Simulation summary

According to PBEsol+D3, rhombohedral Ba2SSe [No. 160] (in the Sr2SSe lattice) has a calculated VBM–CBM gap of 1.65 eV.